Calculated properties

We ran r²SCAN on the V-Co-Ga compound V2Co3Ga3 (space group Immm) and found that its field gradient Vzz (V) is -3.46 ×10²¹ V/m², its field gradient's asymmetry (V) is 0.76, its quadrupole coupling size (V) is 4.35 MHz and its highest NQR line (V) is 0.876 MHz.
When the Y-Rh-Al compound YRh2Al10 (space group Cmcm) is calculated with r²SCAN, the field gradient Vzz (Y) is 2.03 ×10²¹ V/m², the field gradient's asymmetry (Y) is 0.36, the field gradient Vzz (Rh) is 1.24 ×10²¹ V/m² and the field gradient's asymmetry (Rh) is 0.91.
We ran r2SCAN+rVV10 on Rb2ReBr4F2 (space group C2/m) and found that its field gradient Vzz (Rb) is -2.43 ×10²¹ V/m², its field gradient's asymmetry (Rb) is 0.84, its quadrupole coupling size (Rb) is 7.86 MHz, its highest NQR line (Rb) is 4.37 MHz, its field gradient Vzz (Re) is -24.1 ×10²¹ V/m² and its field gradient's asymmetry (Re) is 0.03.
We ran r2SCAN+U on potassium manganese aluminum fluoride (KMnAlF6) (space group Pnma) and found that its field gradient Vzz (K) is -1.51 ×10²¹ V/m², its field gradient's asymmetry (K) is 0.17, its quadrupole coupling size (K) is 2.20 MHz, its highest NQR line (K) is 1.11 MHz, its field gradient Vzz (Mn) is -5.15 ×10²¹ V/m² and its field gradient's asymmetry (Mn) is 0.61.
When the Zr-Rh-Zn compound ZrRh2Zn (space group P4/mmm) is calculated with r²SCAN, the field gradient Vzz (Zn) is -0.82 ×10²¹ V/m², the field gradient's asymmetry (Zn) is 0.00, the quadrupole coupling size (Zn) is 2.41 MHz and the highest NQR line (Zn) is 0.724 MHz.
When SrNi(CN)4·5H2O (space group C2/m) is calculated with r2SCAN+rVV10, the field gradient Vzz (Sr) is 3.62 ×10²¹ V/m², the field gradient's asymmetry (Sr) is 0.17, the quadrupole coupling size (Sr) is 26.7 MHz and the highest NQR line (Sr) is 4.44 MHz.
When the Nb-Ru-Pd-Sn compound Nb2RuPdSn2 (space group I-42d) is calculated with r²SCAN, the field gradient Vzz (Nb) is -3.33 ×10²¹ V/m², the field gradient's asymmetry (Nb) is 0.79, the quadrupole coupling size (Nb) is 25.8 MHz, the highest NQR line (Nb) is 4.08 MHz, the field gradient Vzz (Ru) is 1.26 ×10²¹ V/m² and the field gradient's asymmetry (Ru) is 0.00.
We ran r2SCAN+rVV10 on Rb2EuCl5 (space group Pnma) and found that its field gradient Vzz (Rb) is -2.11 ×10²¹ V/m², its field gradient's asymmetry (Rb) is 0.99, its quadrupole coupling size (Rb) is 6.83 MHz and its highest NQR line (Rb) is 3.93 MHz.
We ran r²SCAN on the Ti-Nb-Mn compound Ti3NbMn2 (space group P4/mmm) and found that its field gradient Vzz (Nb) is -2.13 ×10²¹ V/m², its field gradient's asymmetry (Nb) is 0.00, its quadrupole coupling size (Nb) is 16.4 MHz, its highest NQR line (Nb) is 2.74 MHz, its field gradient Vzz (Mn) is 1.25 ×10²¹ V/m² and its field gradient's asymmetry (Mn) is 0.00.
We ran r²SCAN on the Zr-In-Sn compound ZrInSn2 (space group P4/mmm) and found that its field gradient Vzz (Zr) is 1.15 ×10²¹ V/m², its field gradient's asymmetry (Zr) is 0.00, its quadrupole coupling size (Zr) is 4.90 MHz, its highest NQR line (Zr) is 1.47 MHz, its field gradient Vzz (In) is -20.5 ×10²¹ V/m² and its field gradient's asymmetry (In) is 0.00.
We ran r²SCAN on Y2ScPtAu2In3 (space group Amm2) and found that its field gradient Vzz (Y) is -2.01 ×10²¹ V/m², its field gradient's asymmetry (Y) is 0.68, its field gradient Vzz (Sc) is -1.04 ×10²¹ V/m², its field gradient's asymmetry (Sc) is 0.40, its quadrupole coupling size (Sc) is 5.54 MHz and its highest NQR line (Sc) is 1.17 MHz.
When the Ti-Ta-W compound Ti2Ta6W (space group P-3m1) is calculated with r²SCAN, the field gradient Vzz (Ti) is -1.01 ×10²¹ V/m², the field gradient's asymmetry (Ti) is 0.00, the quadrupole coupling size (Ti) is 6.02 MHz, the highest NQR line (Ti) is 1.29 MHz, the field gradient Vzz (W) is -2.34 ×10²¹ V/m² and the field gradient's asymmetry (W) is 0.00.
When thallium plutonium chloride (TlPuCl5) (space group C2/c) is calculated with r2SCAN+U, the field gradient Vzz (Tl) is -3.75 ×10²¹ V/m² and the field gradient's asymmetry (Tl) is 0.44.
We ran r²SCAN on KBaAsO4 (space group Pnma) and found that its field gradient Vzz (K) is 1.08 ×10²¹ V/m², its field gradient's asymmetry (K) is 0.16, its quadrupole coupling size (K) is 1.58 MHz, its highest NQR line (K) is 0.792 MHz, its field gradient Vzz (Ba) is -8.68 ×10²¹ V/m² and its field gradient's asymmetry (Ba) is 0.81.
We ran r2SCAN+rVV10 on rubidium potassium cobalt selenide (RbKCo2Se4) (space group C2) and found that its field gradient Vzz (Rb) is 2.09 ×10²¹ V/m², its field gradient's asymmetry (Rb) is 0.00, its quadrupole coupling size (Rb) is 6.73 MHz, its highest NQR line (Rb) is 3.37 MHz, its field gradient Vzz (K) is 0.63 ×10²¹ V/m² and its field gradient's asymmetry (K) is 0.49.
We ran r²SCAN on Ti4Ga3 (space group P6/mmm) and found that its field gradient Vzz (Ga) is -6.74 ×10²¹ V/m², its field gradient's asymmetry (Ga) is 0.69, its quadrupole coupling size (Ga) is 27.9 MHz and its highest NQR line (Ga) is 15.0 MHz.
When CoSbP (space group P21/c) is calculated with r²SCAN, the field gradient Vzz (Co) is -3.83 ×10²¹ V/m², the field gradient's asymmetry (Co) is 0.59, the quadrupole coupling size (Co) is 38.9 MHz, the highest NQR line (Co) is 8.03 MHz, the field gradient Vzz (Sb) is -9.76 ×10²¹ V/m² and the field gradient's asymmetry (Sb) is 0.47.
We ran r2SCAN+rVV10 on zirconium tantalum selenide (Zr3TaSe8) (space group R-3m) and found that its field gradient Vzz (Zr) is -3.55 ×10²¹ V/m², its field gradient's asymmetry (Zr) is 0.61, its quadrupole coupling size (Zr) is 15.1 MHz, its highest NQR line (Zr) is 4.26 MHz, its field gradient Vzz (Ta) is -12.2 ×10²¹ V/m² and its field gradient's asymmetry (Ta) is 0.00.
When rubidium actinium neptunium oxide (Rb4AcNp3O12) (space group C2/m) is calculated with r2SCAN+U, the field gradient Vzz (Ac) is 5.10 ×10²¹ V/m² and the field gradient's asymmetry (Ac) is 0.01.
When the Nb-Ru-Pt-Cu compound NbRuPtCu (space group Pmmm) is calculated with r²SCAN, the field gradient Vzz (Nb) is 1.74 ×10²¹ V/m², the quadrupole coupling size (Nb) is 13.5 MHz, the highest NQR line (Nb) is 2.20 MHz, the field gradient Vzz (Ru) is -7.26 ×10²¹ V/m² and the field gradient's asymmetry (Ru) is 0.77.
When CsAuAmSe3 (space group Cmcm) is calculated with r2SCAN+rVV10, the field gradient Vzz (Cs) is 6.06 ×10²¹ V/m², the field gradient's asymmetry (Cs) is 0.57, the quadrupole coupling size (Cs) is 0.502 MHz and the highest NQR line (Cs) is 0.104 MHz.
When LaRhAsN (space group P4/nmm) is calculated with r²SCAN, the field gradient Vzz (La) is -11.1 ×10²¹ V/m², the field gradient's asymmetry (La) is 0.00, the quadrupole coupling size (La) is 55.5 MHz, the highest NQR line (La) is 11.9 MHz, the field gradient Vzz (Rh) is -4.38 ×10²¹ V/m² and the field gradient's asymmetry (Rh) is 0.00.
When C35H33NO4S (space group P1) is calculated with r2SCAN+rVV10, the field gradient Vzz (N) is -11.5 ×10²¹ V/m², the field gradient's asymmetry (N) is 0.17, the quadrupole coupling size (N) is 5.70 MHz, the highest NQR line (N) is 4.51 MHz, the field gradient Vzz (S) is 3.76 ×10²¹ V/m² and the field gradient's asymmetry (S) is 0.01.
When Sc5PTe4 (space group R-3m) is calculated with r²SCAN, the field gradient Vzz (P) is -0.23 ×10²¹ V/m² and the field gradient's asymmetry (P) is 0.00.